First-principles data

According to r2SCAN+rVV10, Al1 Ba3 Br1 S4 (space group Pnma, #62) (600 K) has a wavenumber below which modes carry 50% of the heat in a polycrystal with 100 nm grains of 35 cm⁻¹ and a wavenumber below which modes carry 90% of the heat in a polycrystal with 100 nm grains of 99 cm⁻¹.